{"formula": "GaAl3P2As2", "sg": "Pmm2", "xc": "PET-OMat-S (machine-learned potential)", "volume of the unit cell [Å³]": 177.5, "number of atoms in the cell": 8}
{"formula": "La-Ag-Au compound LaAg₂Au₄", "sg": "I4/mmm, No. 139", "xc": "DFT (r2SCAN)", "unit cell volume (14 atoms) [Å³]": 282.9}
{"formula": "nantokite (copper(I) chloride)", "xc": "PET-OMAD-S+D3(BJ) (machine-learned potential)", "cell volume [Å³]": 142.9, "number of formula units Z": 4}
{"formula": "Ac₆SbO₁₂", "sg": "R-3, No. 148", "xc": "DFT (r2SCAN)", "cell volume (hexagonal axes) [Å³]": 1012, "number of formula units Z": 3}
{"formula": "Cs₅Th₄Ir₁₂Si₈B₄", "sg": "Cmmm, No. 65", "xc": "r²SCAN+rVV10", "cell volume (Z = 2) [Å³]": 1737}
{"formula": "strontium niobium arsenide (Sr₃Nb₂As₄)", "sg": "C2/m, No. 12", "xc": "DFT (r2SCAN)", "unit cell volume [Å³]": 484.7, "number of formula units Z": 2, "volume per atom [Å³]": 26.93}
{"formula": "InGa5N4As2", "sg": "P1", "xc": "DFT (r2SCAN)", "conventional cell volume [Å³]": 182.3, "number of formula units Z": 1}
{"formula": "hexagonal lithium iodate", "xc": "DFT (PBE)", "unit cell volume [Å³]": 140.9, "number of formula units Z": 2}